Calculated properties

We ran r²SCAN+U ΔSCF, scaled to measurement on K₃GdBr₆ (space group P2₁/c, no. 14) and found that its estimated lowest 4f→5d absorption energy of Ce³⁺ is 3.52 eV.